Hf2N (No. 136) | r2SCAN | exothermicity of the reaction with Mg(s): 0.00 eV per Mg atom | first-step mass gain due to Mg uptake: 0.0 %
MgZr3O (No. 221) | r2SCAN (remark: the crystal is unstable) | exothermicity of the reaction with Mg(s): 0.19 eV per Mg atom